Calculated properties

- Sr₁₁EuBi₁₂Cu₁₂S₃₆ (Pm, No. 6): r2SCANh (remark: the magnetic order is undecided) magnetization M 0.10 μB per atom
- La3Pd5Si (Imma), (011) surface, ending in LaSi over LaPd2: DFT (r2SCAN) vacuum work function 3.01 eV